DFT results

r²SCAN+U and HSE06 run on Ca2CrTaO6 (C2/m) finished: clamped-ion dielectric permittivity ε(∞) = 4.39, ε_ionic = 19.1, refractive index n = 2.09, birefringence = 0.015, reflectivity below the band gap = 0.125, clamped-ion polarisability = 14.6 Å³ per formula unit
r²SCAN with HSE06 band edges run on double perovskite Sr2InTaO6, Ti replacing Ta (remark: further charges may be stable) finished: number of unpaired spins in charge state +1 = 0.00, number of unpaired spins in charge state 0 = 1, number of unpaired spins in charge state -1 = 0.00, number of unpaired spins in charge state -2 = 1
r²SCAN run on AgGa4Al7 (P-3m1) finished: E_form = 0.06 eV per atom
r²SCAN run on Y2CBi (P63/mmc) finished: average Bader charge of Y = 1.71 e, average Bader charge of C = -2.35 e, average Bader charge of Bi = -1.07 e
r²SCAN run on RuRh5Al6 (Immm) finished: E_form = -1.13 eV per atom
r²SCAN run on CsNbMoO6 (P3) finished: average atomic basin volume of cesium from Bader analysis = 36.9 Å³, average atomic basin volume of niobium from Bader analysis = 9.6 Å³, average atomic basin volume of molybdenum from Bader analysis = 8.9 Å³, average atomic basin volume of oxygen from Bader analysis = 16.3 Å³
GGA-PBEsol run on YTa3N6 (Ia-3) finished: calculated VBM–CBM gap = 0.00 eV
HSE run on β-Si3N4 (P63/m), complex formed by a Si antisite on the N site and the O interstitial (remark: Si_N–O_i can rearrange into a lower defect) finished: metastable (0/−) charge transition level above the VBM = 2.16 eV, metastable (0/−) charge transition level below the CBM = 3.61 eV, metastable (−/2−) charge transition level above the VBM = 5.60 eV, metastable (−/2−) charge transition level below the CBM = 0.18 eV, metastable (2−/3−) charge transition level above the VBM = 4.14 eV, metastable (2−/3−) charge transition level below the CBM = 1.64 eV